| formula | space group | functional | remark | result |
|---|---|---|---|---|
| AgAl3 | R-3m | PET-OMat-S (machine-learned potential) | - | cell volume (hexagonal axes, Z = 3) 200.8 Å³; volume per atom 16.74 Å³ |
| Ca<sub>2</sub>OsGaO<sub>6</sub> | Fm-3m, No. 225 | MACE-MPA-0 (machine-learned potential) | not the ground state | unit cell volume (40 atoms) 477.8 Å³ |
| Ba4Bi3O11 | Amm2 | r²SCAN | - | unit-cell volume (36 atoms) 660.2 Å³ |
| InSb<sub>2</sub>Al<sub>2</sub>P<sub>5</sub> | C222<sub>1</sub>, No. 20 | SevenNet-0 (machine-learned potential) | - | unit cell volume 990.4 Å³; number of atoms in the cell 40; volume per atom 24.76 Å³ |
| Ba<sub>2</sub>PbTeO<sub>6</sub> | C2/m, No. 12 | r²SCAN | - | unit-cell volume (20 atoms) 324.4 Å³; volume per atom 16.22 Å³ |
| In<sub>2</sub>Ga<sub>3</sub>As<sub>2</sub>Sb<sub>3</sub> | R3m, No. 160 | GGA-PBEsol | - | unit-cell volume (hexagonal axes) 854.5 Å³; number of formula units Z 3 |
| UMo<sub>2</sub> | Cmcm, No. 63 | r²SCAN | - | unit cell volume 439.9 Å³; number of atoms in the cell 24 |
| Pb2CdSnTe4 | P2/m | WC | - | unit cell volume 253.3 Å³; number of atoms in the cell 8; volume per atom 31.67 Å³ |
| NbMo<sub>2</sub>VS<sub>8</sub> | P-6m2, No. 187 | PBE+D3(BJ) | - | conventional cell volume (Z = 1) 208.7 Å³ |
| EuZr<sub>2</sub>NbN<sub>4</sub> | R-3m, No. 166 | r²SCAN | - | cell volume V (hexagonal axes, 24 atoms) 301.7 Å³ |
| Sr5Br8Cl2 | P4/n | r2SCAN+rVV10 | - | conventional cell volume (30 atoms) 908.4 Å³ |
| CuSn<sub>2</sub>SbTe<sub>3</sub>Se | R3m, No. 160 | r²SCAN | - | volume of the unit cell (hexagonal axes) 696.7 Å³; number of formula units Z 3 |
| Cd2Hg3S2Se3 | Cm | PET-MAD-S 1.6 (machine-learned potential) | - | unit cell volume (20 atoms) 558.3 Å³ |
| Ba2IrPtSe6 | Fm-3m | MS0 | - | cell volume 1017 Å³; number of atoms in the cell 40 |
| ZrCu<sub>2</sub>Zn<sub>3</sub> | P6/mmm, No. 191 | r2SCAN+rVV10 | - | cell volume V 85.98 Å³; number of atoms in the cell 6 |
| ordered HgSe<sub>0.5</sub>Te<sub>0.5</sub> | P3m1, No. 156 | vdW-DF-C09 | - | volume of the conventional unit cell (4 atoms) 124.4 Å³ |
| rock-salt HfN | Fm-3m | r²SCAN | - | unit-cell volume 92.68 Å³; number of atoms in the cell 8; volume per atom 11.58 Å³ |
| PdHg | P6<sub>3</sub>/mmc, No. 194 | r²SCAN | - | conventional cell volume (4 atoms) 82.32 Å³ |
| K<sub>4</sub>CuO<sub>4</sub> | Cm, No. 8 | r²SCAN | - | unit-cell volume (Z = 2) 318.8 Å³; volume per atom 17.71 Å³ |
| Co<sub>11</sub>Pb<sub>3</sub>Si<sub>2</sub> | P4/mmm, No. 123 | LDA | - | unit cell volume (16 atoms) 194.1 Å³ |
| Li5Mn2BiP2 | I4/mmm | r2SCAN+rVV10 | - | cell volume V (20 atoms) 337.6 Å³; volume per atom 16.88 Å³ |
| Cd<sub>4</sub>Sn<sub>3</sub> | R-3m, No. 166 | r²SCAN | - | unit cell volume (hexagonal axes, Z = 3) 525.0 Å³ |
| FrRbMnF<sub>5</sub> | Pmmm, No. 47 | HSE | - | unit-cell volume 172.1 Å³; number of formula units Z 1; volume per atom 21.51 Å³ |
| LiMgAlH<sub>6</sub> | P321, No. 150 | r²SCAN | - | volume of the unit cell 237.9 Å³; number of atoms in the cell 27 |